With r2SCAN+D4, we obtain for L21 Ni₂NbGa a volume of the conventional unit cell of 207.4 Å³ and a number of atoms in the cell of 16. With SevenNet-l3i5+D3(BJ) (machine-learned potential), we obtain for CsGaSe2 (space group C2/c) a volume of the conventional unit cell of 546.6 Å³ and a number of atoms in the cell of 16.